We ran r²SCAN on La7Pt2S2 in Imm2 and found that its mean Bader atomic volume of lanthanum is 27.0 Å³, its mean Bader atomic volume of platinum is 33.9 Å³ and its mean Bader atomic volume of sulfur is 28.4 Å³. We ran r²SCAN on Sc12Cu6In in Im-3 and found that its mean Bader atomic volume of scandium is 14.8 Å³, its mean Bader atomic volume of copper is 25.6 Å³ and its mean Bader atomic volume of indium is 43.1 Å³. When Ra3NCl3 in C2/m is calculated with r²SCAN+rVV10, the mean Bader atomic volume of radium is 35.0 Å³, the mean Bader atomic volume of nitrogen is 22.6 Å³ and the mean Bader atomic volume of chlorine is 37.8 Å³. When Sc4CP2 in Pbam is calculated with r²SCAN, the mean Bader atomic volume of scandium is 11.4 Å³, the mean Bader atomic volume of carbon is 20.9 Å³ and the mean Bader atomic volume of phosphorus is 29.4 Å³. When W2N3 in Cm is calculated with r²SCAN, the mean Bader atomic volume of tungsten is 10.4 Å³ and the mean Bader atomic volume of nitrogen is 11.2 Å³. When Ca2ScZrO6 in P21/c is calculated with r²SCAN, the mean Bader atomic volume of calcium is 11.8 Å³, the mean Bader atomic volume of scandium is 8.3 Å³, the mean Bader atomic volume of zirconium is 9.9 Å³ and the mean Bader atomic volume of oxygen is 14.3 Å³. We ran r²SCAN on Mg4NiBi in C2/c and found that its mean Bader atomic volume of magnesium is 9.0 Å³, its mean Bader atomic volume of nickel is 39.5 Å³ and its mean Bader atomic volume of bismuth is 58.3 Å³. When Tb5Si3B in P63/mcm is calculated with r²SCAN, the mean Bader atomic volume of terbium is 18.2 Å³, the mean Bader atomic volume of silicon is 31.4 Å³ and the mean Bader atomic volume of boron is 18.5 Å³. We ran r²SCAN+rVV10 on SnGeSe2 in P21/m and found that its mean Bader atomic volume of tin is 23.6 Å³, its mean Bader atomic volume of germanium is 20.7 Å³ and its mean Bader atomic volume of selenium is 28.8 Å³. We ran r²SCAN+U on NaRuMo2O8 in C2/m and found that its mean Bader atomic volume of sodium is 8.6 Å³, its mean Bader atomic volume of ruthenium is 11.5 Å³, its mean Bader atomic volume of molybdenum is 11.5 Å³ and its mean Bader atomic volume of oxygen is 16.5 Å³. When La3Ag2 in I4/mmm is calculated with r²SCAN, the mean Bader atomic volume of lanthanum is 29.0 Å³ and the mean Bader atomic volume of silver is 31.5 Å³. We ran r²SCAN+U+rVV10 on Tl2VCl4 in I4/mmm and found that its mean Bader atomic volume of thallium is 31.6 Å³, its mean Bader atomic volume of vanadium is 10.9 Å³ and its mean Bader atomic volume of chlorine is 28.5 Å³. We ran r²SCAN on Ca3Pd2Sb2 in Pbcm and found that its mean Bader atomic volume of calcium is 14.8 Å³, its mean Bader atomic volume of palladium is 26.1 Å³ and its mean Bader atomic volume of antimony is 36.9 Å³. We ran r²SCAN+rVV10 on Se in Cc and found that its mean Bader atomic volume of selenium is 29.3 Å³. We ran r²SCAN on Er3NiAl3Ge2 in P-62m and found that its mean Bader atomic volume of erbium is 16.1 Å³, its mean Bader atomic volume of nickel is 23.6 Å³, its mean Bader atomic volume of aluminum is 13.2 Å³ and its mean Bader atomic volume of germanium is 28.2 Å³. When TmNi4As2 in P42/mnm is calculated with r²SCAN, the mean Bader atomic volume of thulium is 14.1 Å³, the mean Bader atomic volume of nickel is 11.8 Å³ and the mean Bader atomic volume of arsenic is 17.1 Å³.